PBEsol gives tetragonal CuAl2PS2 (space group #119) an orientationally averaged effective hole mass (harmonic average) of 0.593 m0. r2SCAN with HSE06's shift predicts that a-Ge20Te67S13 (remark: a learned potential made the glass) has a refractive index (1550 nm) of 4.139. r2SCAN gives KSrSb (space group P63/mmc) an E_f of -0.98 eV/atom. r2SCAN predicts that NaCl-type SrS has an E_f of -2.46 eV/atom. As measured, it has a formation enthalpy of -108 kcal/mol (298 K). r2SCAN + SOC predicts that positive charge carriers (holes) in monoclinic SrLa2WO7 (space group #14) (remark: The holes are so heavy that they may hop rather than move in bands, which the calculation assumes) has a Seebeck coefficient α for a doping density of 1e+18/cm³ at 600 K of 785 μV/K, a Seebeck coefficient α for a doping density of 1e+19/cm³ at 600 K of 586 μV/K, a Seebeck coefficient α for a doping density of 1e+20/cm³ at 600 K of 388 μV/K and a Seebeck coefficient α for a doping density of 1e+21/cm³ at 600 K of 192 μV/K. r2SCAN gives Zr3Ga5 (space group Cmcm) a density of states at the Fermi level of 0.34 per eV per atom. r2SCAN+rVV10 gives monoclinic C6H5CuN4O2S (space group #14) a theoretical minimum direct band gap of 1.16 eV. MACE-MPA-0 (machine-learned potential) gives TiPtCuZn (space group I-4m2) (remark: without LO-TO splitting) a highest phonon wavenumber at q = 0 (without LO–TO splitting) of 223 cm^-1.